Computed values

Task: estimate the DFT (PBE) result for D019 MgCd3.
Answer: unit cell volume (8 atoms) 175.5 Å³

Q: What does DFT (PBEsol) give for Pt2AgS3 (P-3m1, no. 164)?
A: The unit cell volume (12 atoms) is 215.6 Å³ and the volume per atom is 17.97 Å³.

Task: estimate the PET-MAD-S 1.6 (machine-learned potential) result for Hf2Zr2C3As (R-3m, no. 166).
Answer: unit cell volume (hexagonal axes) 346.8 Å³, number of formula units Z 3 and volume per atom 14.45 Å³

Task: estimate the r²SCAN+rVV10 result for HgTa2S4 (P2/c, no. 13).
Answer: unit cell volume (Z = 2) 288.5 Å³

Task: estimate the hybrid DFT (HSE06) result for Ta2Ru (Fmmm, no. 69).
Answer: unit cell volume (Z = 4) 196.8 Å³

Q: What does DFT (r2SCAN) give for HfW4C5 (P63/mmc)?
A: The unit cell volume (Z = 2) is 217.6 Å³.

Q: What does DFT (r2SCAN) give for Ga4P2AsSb (Pmm2)?
A: The unit cell volume (8 atoms) is 182.6 Å³.

Q: What does DFT (r2SCAN) give for La4Te3S (R-3m, no. 166)?
A: The unit cell volume (hexagonal axes) is 766.1 Å³ and the number of formula units Z is 3.

Task: estimate the DFT (r2SCAN) result for Fe5Al3B2 (P4/mbm, no. 127).
Answer: unit cell volume (20 atoms) 214.8 Å³

Task: estimate the DFT (r2SCAN) result for CuMn2TiO6 (P-1, no. 2).
Answer: unit cell volume 203.8 Å³ and number of atoms in the cell 20

Q: What does AM05 give for WO3 (tungsten trioxide) (P-42_1m, no. 113)?
A: The unit cell volume is 223.6 Å³ and the number of formula units Z is 4.

Q: What does DFT (PBEsol) give for KGeI3 (potassium germanium iodide) (R3m, no. 160)?
A: The unit cell volume (hexagonal axes, Z = 3) is 593.0 Å³.

Task: estimate the PET-OMat-S (machine-learned potential) result for CdZnS2 (R3m, no. 160).
Answer: unit cell volume (hexagonal axes) 277.1 Å³ and number of formula units Z 3

Task: estimate the DFT (PBEsol) result for In2AlGaN3Sb (Cm).
Answer: unit cell volume 287.7 Å³ and number of atoms in the cell 16

Q: What does DFT (r2SCAN) give for Sm2CdPdO6 (P21/c)?
A: The unit cell volume is 257.2 Å³ and the number of formula units Z is 2.

Task: estimate the DFT (PBEsol) result for PdCu4 (P42/m).
Answer: unit cell volume 241.4 Å³, number of formula units Z 4 and volume per atom 12.07 Å³

Q: What does r²SCAN+rVV10 give for Sr4GeSiS8 (Pmc2_1, no. 26)?
A: The unit cell volume is 682.4 Å³ and the number of formula units Z is 2.

Q: What does MACE-MPA-0 (machine-learned potential) give for Ti4C (Pm-3m, no. 221)?
A: The unit cell volume is 74.33 Å³ and the number of atoms in the cell is 5.

Q: What does revPBE give for HfC (hafnium carbide) (P6_3/mmc, no. 194)?
A: The unit cell volume is 54.09 Å³ and the number of atoms in the cell is 4.

Q: What does r²SCAN+rVV10 give for Na2HgSiTe4 (I-42m, no. 121)?
A: The unit cell volume is 467.5 Å³ and the number of atoms in the cell is 16.

Q: What does hybrid DFT (HSE06) give for Pd5InSb (P4/mmm)?
A: The unit cell volume (7 atoms) is 120.5 Å³.

Task: estimate the r²SCAN+rVV10 result for rhombohedral neodymium oxyfluoride.
Answer: unit cell volume (hexagonal axes, 18 atoms) 266.4 Å³

Task: estimate the DFT (PBE) result for Ba2CaOsO6 (Fm-3m).
Answer: unit cell volume 601.4 Å³, number of formula units Z 4 and volume per atom 15.04 Å³

Task: estimate the EAM (force field) result for TiW (Cmme, no. 67).
Answer: unit cell volume 133.7 Å³ and number of atoms in the cell 8

Q: What does rVV10 give for SnS (tin monosulfide) (P6_3mc, no. 186)?
A: The unit cell volume (Z = 4) is 221.1 Å³ and the volume per atom is 27.64 Å³.

Q: What does SevenNet-0 (machine-learned potential) give for SmLu3S8 (P1, no. 1)?
A: The unit cell volume is 236.7 Å³ and the number of formula units Z is 1.

Task: estimate the DFT (r2SCAN) result for YCd2 (P6/mmm, no. 191).
Answer: unit cell volume (Z = 1) 72.93 Å³ and volume per atom 24.31 Å³

Q: What does MACE-MPA-0+D3(BJ) (machine-learned potential) give for Ag2HgSnS2TeSe (Cm)?
A: The unit cell volume is 435.3 Å³, the number of formula units Z is 2 and the volume per atom is 27.21 Å³.

Task: estimate the r²SCAN+U result for ZnNiO3 (R-3).
Answer: unit cell volume (hexagonal axes) 281.1 Å³ and number of atoms in the cell 30

Task: estimate the DFT (PBE) result for Pd4Ni2Ge3 (Amm2, no. 38).
Answer: unit cell volume (18 atoms) 260.1 Å³

Task: estimate the GFN1-xTB (tight binding) result for Si7C6Ge (Cm).
Answer: unit cell volume 364.1 Å³ and number of formula units Z 2

Q: What does DFT (r2SCAN) give for LaAgMgIn4 (P4/mmm, no. 123)?
A: The unit cell volume (Z = 1) is 177.7 Å³ and the volume per atom is 25.39 Å³.